Computed values

Co₃NSe (space group Fd3̄m)
functional: GGA-PBEsol
unit cell volume: 898.4 Å³
number of formula units Z: 16

fluorite-type cobalt disilicide
functional: GGA-PBEsol
unit cell volume: 149.8 Å³
number of atoms in the cell: 12
volume per atom: 12.48 Å³